Calculated properties

formula & symmetry & system & theory & remark & result \\
\hline
C12H11N2O8V & P21/m, no. 11 & - & r2SCAN+rVV10 shifted to the HSE06 gap & - & b-axis refractive index at 589 nm 1.65; refractive index n for 589 nm light polarised at 34° to the c axis 1.95; RI at 589 nm (vibration direction 39° from a) 1.99 \\
BaLaMg4Pt2 & Amm2, no. 38 & - & r2SCAN meta-GGA & - & atomic volume 24.8 A^3/atom \\
Ba2NbN3 & C2/c, no. 15 & - & r2SCAN meta-GGA & - & one-dimensional rms displacement of Ba atoms at 298 K 0.100 angstrom; one-dimensional rms displacement of Nb atoms at 298 K 0.073 angstrom; one-dimensional rms displacement of N atoms at 298 K 0.109 angstrom \\
rutile TiO2 & P42/mnm & Mg on Ti's site next to Nb on Ti's site & r2SCAN meta-GGA & sensitive to the host's soft mode; the host may rearrange around Mg_Ti–Nb_Ti(+1) & ε(1+/1−) − E_v -0.39 eV \\
Sr2AgSn2 & C2/m, no. 12 & - & r2SCAN meta-GGA & - & formation energy -0.65 eV/atom \\
C16H8O3 & P-1, no. 2 & - & HSE06 hybrid DFT & - & calculated bandgap 2.75 eV \\
amorphous 40.8In2O3·35.2SiO2·23.9MgO & - & - & r2SCAN with HSE06's shift & a learned potential made the glass & real part of the refractive index at 633 nm 1.884 \\
PbGaNpCl6 & P-31c & - & r2SCAN+U & - & occupation n_6d per Np atom 1.6; occupation n_5f per Np atom 4.2; centroid of the occupied Np 5f PDOS (E_VBM = 0) -0.36 eV; occupation n_3p per Cl atom 5.4; centroid of the occupied Cl 3p PDOS (E_VBM = 0) -3.23 eV \\
Ba3GdLuS6 & R-3c & - & r2SCAN+rVV10 shifted to the HSE06 gap & - & n_∞ 2.30; high-frequency dielectric constant 5.29; index of refraction n for 589 nm light 2.42; Δn (long-wavelength limit) 0.106; birefringence (λ = 589 nm) 0.159; Abbe number V_d 13 \\
K2CaSn2S4 & C2/m, no. 12 & +2.4% biaxial strain in the (100) plane & HSE06 hybrid DFT & - & calculated bandgap 1.60 eV \\
Hg4Cu3 & I4/mmm & - & PET-MAD-S 1.6 (machine-learned potential) & - & atomic volume 17.7 A^3/atom \\
Ti4Ta4CrMo & P-1 & -1.2% biaxial strain in the (001) plane & r2SCAN meta-GGA & without LO-TO splitting & highest optical phonon frequency at Γ 260 cm^-1 \\